With r2SCAN, we obtain for CsMgAuS2 (space group No. 67) a density of 5.07 g/cm³, an energy above competing phases of -4 meV/atom and a cohesive energy of 3.57 eV/atom. Calculations on cadmium orthotellurate (space group No. 14) with r2SCAN yield a density of 7.42 g/cm³, an energy above competing phases of 10 meV/atom and a cohesive energy of 3.56 eV/atom. With r2SCAN, we obtain for rocksalt scandium mononitride (space group No. 225) (uniaxially strained by -1% along [001]) a density of 4.328 g/cm³, a mean distance to the nearest neighbour of 2.227 Å, a shortest distance from Sc to its first shell of neighbours of 2.227 Å, a longest distance from Sc to its first shell of neighbours of 2.254 Å and a mean transverse strain of 0.215 %. Experimentally, unstrained ScN (cubic, Fm-3m) has a density of 4.21 g/cm³ (theoretical density). Calculations on Cs2Na3InTe4 (space group No. 21) with PBE yield a density of 3.93 g/cm³, an energy above competing phases of -10 meV/atom and a cohesive energy of 2.58 eV/atom. Calculations on AgMn2Te4 (space group Fd-3m) with r2SCAN yield a density of 6.21 g/cm³, an energy above competing phases of 2 meV/atom, a cohesive energy of 2.99 eV/atom and a states at Fermi level of 0.43 per eV per atom. Calculations on rock-salt SrSe (space group Fm-3m) (-1.2% biaxial strain in the (001) plane) with PBEsol yield a density of 4.737 g/cm³, a mean distance to the nearest neighbour of 3.063 Å, a shortest distance from Se to its first shell of neighbours of 3.063 Å, a longest distance from Se to its first shell of neighbours of 3.111 Å and a strain normal to the (001) plane of 0.337 %. In experiments on unstrained SrSe (Fm-3m), the density is 4.54 g/cm³. Calculations on CuFe3O6 (space group No. 8) with r2SCAN yield a density of 5.08 g/cm³, an energy above competing phases of 56 meV/atom and a cohesive energy of 4.86 eV/atom. Calculations on CaSc2ON2 (space group I4/mmm) with r2SCAN yield a density of 3.96 g/cm³, an energy above competing phases of 94 meV/atom and a cohesive energy of 6.19 eV/atom. Calculations on NbWO5(OH) (space group No. 1) with r2SCAN yield a density of 5.49 g/cm³, an energy above competing phases of 23 meV/atom and a cohesive energy of 6.06 eV/atom. With r2SCAN, we obtain for CoV2Se4 (space group C2/m) a density of 5.99 g/cm³, an energy above competing phases of 19 meV/atom and a cohesive energy of 4.25 eV/atom. With r2SCAN, we obtain for hexagonal MnNiGa (space group No. 194) a density of 7.82 g/cm³, an energy above competing phases of -29 meV/atom, a cohesive energy of 3.94 eV/atom and a states at Fermi level of 0.39 per eV per atom. Calculations on CsInF3 (space group No. 225) with r2SCAN yield a density of 4.89 g/cm³, an energy above competing phases of 43 meV/atom and a cohesive energy of 3.87 eV/atom.